Computed values

Task: estimate the LAK result for B2 YMg (space group Pm-3m, No. 221).
Answer: volume of the unit cell (Z = 1) 56.72 Å³ and volume per atom 28.36 Å³

Task: estimate the AM05 result for orthorhombic Pb2Hf2N3F3 (space group Pmmm, No. 47).
Answer: conventional cell volume (Z = 1) 144.5 Å³